DFT results

Compound & Space group & Theory & Remark & Result \\
\hline
Pb$_2$O(SeO$_4$) & C2/m & r2SCAN meta-GGA & - & phonon cutoff frequency 892 cm⁻¹; frequency of the uppermost LO branch as q → 0 891 cm⁻¹; DOS-weighted average phonon frequency ω$_{av}$ 305 cm⁻¹; Debye temperature Θ$_D$ based on the mean phonon frequency ⟨ω⟩ 585 K; widest phononic band gap 338 cm⁻¹; zero-point energy 56.7 meV per atom \\
amorphous 52.8TiO$_2$–34.8SiO$_2$–12.4Nb$_2$O$_5$ (mol%) & - & r2SCAN+rVV10 & a learned potential made the glass & 300 K min. thermal conductivity (Cahill-Pohl) 0.99 W/m·K; high-temperature amorphous limit of thermal conductivity (Cahill–Pohl) 1.1 W/m·K; v$_L$ 5.32 km s⁻¹; shear-wave velocity V$_S$ 3.01 km s⁻¹ \\